First-principles data

Q: What does hybrid DFT (HSE06) give for monoclinic Li$_2$FeRhO$_4$ in P2/m (wavelength: 193)?
A: The real part of the complex refractive index at 193 nm from HSE06 bands is 2.83 and the Δn at 193 nm (HSE06 bands) is 0.466.